In$_{2}$ZnY (space group P4/mmm, tetragonal) was studied in r²SCAN, where its volume of the conventional unit cell equals 89.44 Å³ and its number of atoms in the cell equals 4.
Within r2SCAN+rVV10, MnGeS$_{3}$ (space group P$\bar{1}$, triclinic) is found to have a volume of the conventional unit cell (Z = 16) of 1678 Å³.
WHfO$_{4}$ (space group P4/nmm, tetragonal) was studied in r²SCAN, where its volume of the conventional unit cell (12 atoms) equals 123.3 Å³.
NiCoMo$_{2}$ (space group I4/mmm, tetragonal) was studied in LDA, where its volume of the conventional unit cell equals 98.60 Å³, its number of formula units Z equals 2 and its volume per atom equals 12.32 Å³.